Calculated properties

With r²SCAN+rVV10, we obtain for SrPb$_2$Bi [P4/mmm] a total magnetic moment of 0.00 μB/formula unit.
Calculations on CuPuCl6 [C2/m] with r²SCAN+rVV10 yield a total magnetic moment of 3.00 μB/formula unit.
With r2SCAN, we obtain for NbCoRhIr [Pmmm] a total moment μ$_{tot}$ of 0.00 μB per formula unit.
Calculations on Sm$_3$CoSn [Pm$\bar{3}$m] with PBEsol (remark: doubtful; another spin order may be lower) yield a total spin moment per formula unit of 16.88 μB.